DFT results

hexagonal gallium oxide (Ga3O4) (space group P6_3mc) was studied in r2SCAN meta-GGA, where its total spin moment equals 0.00 μB per formula unit.
Within WC, orthorhombic intermetallic MnFe2CoNi8 (space group Pmm2) (remark: another spin order may be lower) is found to have a net moment of 15.75 μB per formula unit.
Within r2SCAN meta-GGA, hexagonal Th2SiC (space group P6_3/mmc) is found to have a magnetic moment of 0.00 μB/formula unit.
Within DFT (PBEsol), PdRuF6 (space group P3) (remark: another spin order may be lower) is found to have a magnetic moment of 0.88 μB per formula unit.
Sc2Hf2ZrCoNi4Sn5 (space group C2) was studied in r2SCAN meta-GGA (remark: the magnetic order is undecided), where its magnetic moment per formula unit equals 1.89 μB.
cubic barium scandium plutonium oxide (Ba4ScPu3O12) (space group Im-3m) was studied in r2SCAN meta-GGA, where its total spin moment per formula unit equals 11.0 μB.
Within r2SCAN meta-GGA, alpha-Zn3P2 (space group P42/nmc) is found to have a net magnetic moment per formula unit of 0.00 μB.
Within DFT (PBE), cubic barium lutetium protactinium oxide (Ba2LuPaO6) (space group Fm-3m) is found to have a magnetic moment of 0.00 μB per formula unit.